Simulation summary

- hexagonal NdRh6Ge4 (#187), at p = 12 GPa: SevenNet-0 (machine-learned potential) volume 15.1 Å³/atom
- WCoSr<sub>2</sub>O<sub>6</sub> (#2), Vac<sub>Sr</sub><sup>×</sup>, Sr-rich chemical potentials: r²SCAN+U formation energy 7.51 eV
- MoY<sub>3</sub>O<sub>6</sub>(0001) (#148): r²SCAN+U surface energy 1.41 J/m2
- PdBa<sub>2</sub>Sb<sub>2</sub> (#12): r²SCAN+rVV10 volume 33.5 Å³/atom
- BaSn2S3 (P21/m), electrons: HSE06+SOC Seebeck coefficient at 300 K (doping 1e+18 per cm³) -511 μV/K, Seebeck coefficient at 300 K (doping 1e+19 per cm³) -313 μV/K, Seebeck coefficient at 300 K (doping 1e+20 per cm³) -122 μV/K, Seebeck coefficient at 300 K (doping 1e+21 per cm³) -13 μV/K
- BiRu<sub>2</sub>Y<sub>5</sub> (#140): r²SCAN, from the optical spectrum plasma energy of the free electrons 2.43 eV
- brannerite-type V<sub>2</sub>CdO<sub>6</sub> (#12), Cd<sub>V</sub>: r²SCAN with HSE06 band edges transition level above valence band (+1/0) 0.41 eV, transition level below conduction band (+1/0) 3.28 eV, transition level above valence band (0/-1) 2.03 eV, transition level below conduction band (0/-1) 1.66 eV, transition level above valence band (-1/-3) 2.15 eV, transition level below conduction band (-1/-3) 1.54 eV
- Co<sub>3</sub>CaB<sub>2</sub> (#191): r²SCAN nearest neighbours (Co–B) 2.02 Å, nearest neighbours (Ca–Ca) 2.74 Å
- LaMg2PtSi (I4mm): r²SCAN plasma frequency 4.44 eV, rms Fermi velocity 6.74 ×10⁵ m/s, resistivity times mean free path 17.1 ×10⁻¹⁶ Ω m², lowest plasma frequency 4.15 eV, highest plasma frequency 4.97 eV, resistivity times mean free path along best axis 15.9 ×10⁻¹⁶ Ω m²
- Pd<sub>4</sub>RhFe<sub>4</sub> (#139): r²SCAN volume 13.8 Å³/atom
- C<sub>5</sub>Cl<sub>3</sub>MnO<sub>5</sub>Sn (#14), +2% equibiaxial strain in (001), other strain components zero: r²SCAN+rVV10 calculated smallest direct gap 3.867 eV
- Ga<sub>3</sub>CuP<sub>2</sub>Se<sub>2</sub> (#115), Vac<sub>P</sub><sup>×</sup>, P-rich chemical potentials: r²SCAN unrelaxed formation energy 4.12 eV